DFT results

## melt-quenched amorphous Mo52Ta26Si22
r2SCAN meta-GGA results
remark: a learned potential made the glass
harmonic specific heat at 100 K: 0.140 J/(g K)
harmonic specific heat at 150 K: 0.180 J/(g K)
harmonic specific heat at 200 K: 0.202 J/(g K)
harmonic specific heat at 250 K: 0.214 J/(g K)
harmonic specific heat at 300 K: 0.222 J/(g K)
harmonic specific heat at 400 K: 0.230 J/(g K)

## melt-quenched amorphous Hf58Cu42
r2SCAN meta-GGA results
remark: a learned potential made the glass
harmonic specific heat at 100 K: 0.144 J/(g K)
harmonic specific heat at 150 K: 0.167 J/(g K)
harmonic specific heat at 200 K: 0.177 J/(g K)
harmonic specific heat at 250 K: 0.182 J/(g K)
harmonic specific heat at 300 K: 0.185 J/(g K)
harmonic specific heat at 400 K: 0.188 J/(g K)

## amorphous Si67Al33 oxynitride with 65% N
r²SCAN+rVV10 results
remark: a learned potential made the glass
harmonic specific heat at 500 K: 0.974 J/(g K)
harmonic specific heat at 600 K: 1.04 J/(g K)

## melt-quenched amorphous Co72B28
r2SCAN meta-GGA results
remark: a learned potential made the glass
harmonic specific heat at 500 K: 0.511 J/(g K)
harmonic specific heat at 600 K: 0.522 J/(g K)